DFT results

tetragonal In₃Pd₄Mn (space group P4/mmm) by DFT (r2SCAN) => resistivity times mean free path along worst axis 10.1 ×10⁻¹⁶ Ω m², spin polarisation of current 11 %
tetragonal InZn₂Y₂ (space group P4/mbm) by DFT (r2SCAN) => shear modulus 34.3 GPa, Young's modulus 88.4 GPa, Poisson ratio 0.29, density 6.20 g/cm³, hydrostatic bulk modulus 70.0 GPa, universal anisotropy index 3.0
monoclinic HfMg₂O₄ (space group C2/m), Cl_{O} center, site 4i at 0.45 0 0.21, in the growth that favours it most by r2SCAN with HSE06 band edges (remark: further charges may be stable) => formation energy with Fermi level at valence band top (charge +1) -3.17 eV, formation energy with Fermi level at valence band top (charge -1) 7.87 eV
Ce3(BO3)2Cl3 (space group P63/m) by r2SCAN+U => highest phonon frequency 1352 cm-1, highest longitudinal phonon frequency at gamma 1328 cm-1, mean phonon frequency 388 cm-1, Debye temperature of the mean phonon frequency 745 K, widest phonon gap 270 cm-1, zero point energy 72.2 meV/atom
tetragonal Sn₅Y₈P (space group I4̄) by DFT (r2SCAN) => calculated band gap 0.00 eV
orthorhombic Cd₄Te₃S (space group Pmm2) by r2SCAN+rVV10 and r2SCAN => electron Frohlich coupling 0.336, electron polaron binding 8.2 meV, electron polaron mass 0.11 m_e, hole Frohlich coupling 0.755, mean longitudinal polar phonon 24 meV
2H-PbI2 (space group P-3m1), at 300 K by r2SCAN+rVV10 => median free path (heat carriers) 13 nm, median speed (heat carriers) 1.1 km/s, median lifetime (heat carriers) 11 ps
monoclinic Ga₃Sc₅ (space group C2/m) by SCAN+rVV10 => density of states within about 0.4 eV of the Fermi level 0.856 states/eV per atom
tetragonal NiNa₂H₄ (space group I4/mmm) by DFT (r2SCAN) => volume 11.9 Å³ per atom
orthorhombic Ga₂Al₃P₃Se₃ (space group Pmm2) by HSEsol => hole mass (harmonic mean over directions) 0.716 m_e, shear modulus (Hill average) 34.71 GPa, Young's modulus (Hill average) 87.58 GPa, highest zone-centre vibration of the computed cell 462.7 cm⁻¹, energy of mixing from Ga5P3Se3 and Al5P3Se3 in the Pmm2 structure -8.349 meV/atom, Poisson's ratio (Hill average) 0.262
orthorhombic Ru₂P (space group Pnma) by DFT (r2SCAN) => nearest neighbours (Ru–P) 2.26 Å
rhombohedral GeSb₂Te₄ by r2SCAN+rVV10 => shear modulus 24.2 GPa, Young's modulus 58.5 GPa, Poisson ratio 0.21, density 6.33 g/cm³, hydrostatic bulk modulus 31.2 GPa, universal anisotropy index 1.5 [experiment: density = 6.467 g/cm³ (stable, layered, calculated from lattice parameters)]
rhombohedral Li₅HF₄ (space group R3̄m) by DFT (PBEsol) => volume 8.0 Å³ per atom
tetragonal Cu₂LuO₄ (space group I4₁/a), (110)-oriented surface, outermost layer O, subsurface 2 Cu, from the bulk band edges by hybrid DFT (HSE06) => surface ionization energy 6.95 eV
cubic InNi₄Zr (space group F4̄3m) by DFT (r2SCAN) => magnetisation 0.033 T, spin polarisation at Fermi level 19 %
NaCrSeS (space group R3m), at 600 K by DFT (r2SCAN) => lattice thermal conductivity within one 100 nm grain (a) 3.5 W/(m K), lattice thermal conductivity within one 100 nm grain (b) 3.5 W/(m K), lattice thermal conductivity within one 100 nm grain (c) 0.90 W/(m K)